Computed values

According to r²SCAN, GaZn3Mg [P2_1/m] has a shear modulus G of 18.3 GPa, a Young's modulus E of 48.5 GPa, a negative ratio of transverse to axial strain of 0.32, a calculated density of 5.75 g/cm^3 and a K of 30.7 GPa.
According to r²SCAN, AgPdSrSb2 [P4/nmm] has a shear modulus G of 21.6 GPa, a Young's modulus E of 58.7 GPa, a negative ratio of transverse to axial strain of 0.36, a calculated density of 7.35 g/cm^3, a K of 69.5 GPa and an elastic anisotropy index Aᵁ of 0.06.
At the r²SCAN level, Rh5Sc2Te [Pbam] shows a shear modulus G of 84 GPa and a Young's modulus E of 220 GPa.
Experimentally, Zn2SiO4 (willemite, R-3) has a density of 3.9 g/cm³. According to r²SCAN, Zn2SiO4 [Pbca] has a shear modulus G of 45.3 GPa, a Young's modulus E of 121 GPa, a negative ratio of transverse to axial strain of 0.33, a calculated density of 4.59 g/cm^3, a K of 119 GPa and an elastic anisotropy index Aᵁ of 0.36.
At the r²SCAN level, Zn5Ir [Cmmm] shows a shear modulus G of 46.8 GPa, a Young's modulus E of 126 GPa, a negative ratio of transverse to axial strain of 0.34, a calculated density of 10.4 g/cm^3, a K of 133 GPa and an elastic anisotropy index Aᵁ of 1.4.
At the r2SCAN+rVV10 level, C12H7Br3O [P-1] shows a shear modulus G of 3.6 GPa, a Young's modulus E of 9.6 GPa, a negative ratio of transverse to axial strain of 0.35, a calculated density of 2.28 g/cm^3, a K of 10.0 GPa and an elastic anisotropy index Aᵁ of 9.5.
At the r²SCAN level, GaZn3Sr4 [Pmm2] shows a shear modulus G of 13.3 GPa, a Young's modulus E of 34.5 GPa, a negative ratio of transverse to axial strain of 0.30, a calculated density of 4.10 g/cm^3, a K of 28.2 GPa and an elastic anisotropy index Aᵁ of 0.80.
According to r²SCAN, MoMn2Si [Fm-3m] has a shear modulus G of 140 GPa and a Young's modulus E of 362 GPa.
According to r²SCAN, Ga4Sc3 [Immm] has a shear modulus G of 54.9 GPa, a Young's modulus E of 135 GPa, a negative ratio of transverse to axial strain of 0.23, a calculated density of 5.26 g/cm^3, a K of 78.5 GPa and an elastic anisotropy index Aᵁ of 1.7.
At the r²SCAN level, Ga2Zr6C [P2_1/c] shows a shear modulus G of 53.4 GPa, a Young's modulus E of 137 GPa, a negative ratio of transverse to axial strain of 0.29, a calculated density of 6.50 g/cm^3, a K of 106 GPa and an elastic anisotropy index Aᵁ of 0.25.
At the r2SCAN+rVV10 level, half-Heusler MgLiSb shows a shear modulus G of 30 GPa and a Young's modulus E of 72 GPa.
At the r²SCAN level, SnMnCu2Se2S2 [C2] shows a shear modulus G of 23.6 GPa, a Young's modulus E of 63.3 GPa, a negative ratio of transverse to axial strain of 0.34, a calculated density of 4.95 g/cm^3, a K of 66.1 GPa and an elastic anisotropy index Aᵁ of 0.92.
At the r²SCAN level, TiVGaC [P63mc] shows a shear modulus G of 121 GPa and a Young's modulus E of 295 GPa.
At the r²SCAN level, Ni9Mg5P7 [P-6] shows a shear modulus G of 63 GPa and a Young's modulus E of 164 GPa.
According to r²SCAN, Y3Si5ON9 [Pbcm] has a shear modulus G of 118 GPa, a Young's modulus E of 291 GPa, a negative ratio of transverse to axial strain of 0.24, a calculated density of 4.26 g/cm^3, a K of 184 GPa and an elastic anisotropy index Aᵁ of 0.02.
According to r²SCAN, InNi2Sc4Si4 [C2/m] has a shear modulus G of 76.1 GPa, a Young's modulus E of 188 GPa, a negative ratio of transverse to axial strain of 0.23, a calculated density of 4.81 g/cm^3, a K of 117 GPa and an elastic anisotropy index Aᵁ of 0.36.
According to r²SCAN, Y2S3 [C2/m] has a shear modulus G of 27 GPa and a Young's modulus E of 70 GPa.
According to r2SCAN+rVV10, InAsSe [Cmc21] has a shear modulus G of 7 GPa and a Young's modulus E of 19 GPa.
At the r2SCAN+rVV10 level, La3S4Br [Pnma] shows a shear modulus G of 32 GPa and a Young's modulus E of 82 GPa.
At the r2SCAN+U level, NbMnLaCaO6 [Pc] shows a shear modulus G of 65.4 GPa, a Young's modulus E of 171 GPa, a negative ratio of transverse to axial strain of 0.31, a calculated density of 5.48 g/cm^3, a K of 150 GPa and an elastic anisotropy index Aᵁ of 0.13.
At the r²SCAN level, Zn4Pd5Nb [P4/mmm] shows a shear modulus G of 65.1 GPa, a Young's modulus E of 173 GPa, a negative ratio of transverse to axial strain of 0.33, a calculated density of 10.3 g/cm^3, a K of 170 GPa and an elastic anisotropy index Aᵁ of 1.0.
In experiments on ScYO3 (perovskite, Pnma), the density is 4.931 g/cm³ (from unit-cell volume). At the r²SCAN level, ScYO3 [P6_3/mmc] shows a shear modulus G of 75.4 GPa, a Young's modulus E of 196 GPa, a negative ratio of transverse to axial strain of 0.30, a calculated density of 4.47 g/cm^3, a K of 164 GPa and an elastic anisotropy index Aᵁ of 0.12.
According to r²SCAN, Ga2Rh4Y3 [C2/m] has a shear modulus G of 34.2 GPa, a Young's modulus E of 93.4 GPa, a negative ratio of transverse to axial strain of 0.36, a calculated density of 7.78 g/cm^3, a K of 113 GPa and an elastic anisotropy index Aᵁ of 0.35.
According to r²SCAN, LaAuGa [P-6m2] has a shear modulus G of 33.2 GPa, a Young's modulus E of 87.5 GPa, a negative ratio of transverse to axial strain of 0.32, a calculated density of 9.50 g/cm^3, a K of 75.2 GPa and an elastic anisotropy index Aᵁ of 0.47.
At the r²SCAN level, Cr12Fe3S20 [P-1] shows a shear modulus G of 48.3 GPa, a Young's modulus E of 120 GPa, a negative ratio of transverse to axial strain of 0.25, a calculated density of 4.01 g/cm^3, a K of 78.5 GPa and an elastic anisotropy index Aᵁ of 0.29.
According to r²SCAN, FeMoB [Pnma] has a shear modulus G of 166 GPa and a Young's modulus E of 412 GPa.
At the r2SCAN+U level, IrNiMg2O6 [P2_1/c] shows a shear modulus G of 77.6 GPa, a Young's modulus E of 201 GPa, a negative ratio of transverse to axial strain of 0.29, a calculated density of 6.61 g/cm^3, a K of 160 GPa and an elastic anisotropy index Aᵁ of 0.11.
At the r2SCAN+rVV10 level, MnAs2Se4 [C2/m] shows a shear modulus G of 13.1 GPa, a Young's modulus E of 34.3 GPa, a negative ratio of transverse to axial strain of 0.31, a calculated density of 5.21 g/cm^3, a K of 25.3 GPa and an elastic anisotropy index Aᵁ of 9.4.
According to r²SCAN, PtWSi4 [Cmce] has a shear modulus G of 91 GPa and a Young's modulus E of 230 GPa.
In the lab, Zr2InN (P63/mmc) shows a density of 7.53 g/cm³ (theoretical density from lattice parameters). According to r²SCAN, Zr2InN [R-3m] has a shear modulus G of 77.3 GPa, a Young's modulus E of 196 GPa, a negative ratio of transverse to axial strain of 0.27, a calculated density of 7.39 g/cm^3, a K of 139 GPa and an elastic anisotropy index Aᵁ of 0.62.
According to r²SCAN, PdRhMg4 [P4/nbm] has a shear modulus G of 32 GPa and a Young's modulus E of 83 GPa.
In experiments on AgHoSe2 (P212121), the density is 7.17 g/cm³ (orthorhombic, AgErSe2 type, X-ray). At the r²SCAN level, AgHoSe2 [P2_12_12_1] shows a shear modulus G of 25.0 GPa, a Young's modulus E of 65.7 GPa, a negative ratio of transverse to axial strain of 0.31, a calculated density of 7.28 g/cm^3, a K of 57.9 GPa and an elastic anisotropy index Aᵁ of 0.12.